{"formula": "KLiWO4·H2O", "sg": "Pbca", "case": "neutral W vacancy, W-rich", "xc": "r2SCAN meta-GGA", "net moment change [μ_B]": 0.0}
{"formula": "RhPt2Zn", "sg": "P4/mmm", "xc": "DFT (PBEsol)", "calculated energy gap [eV]": 0.00}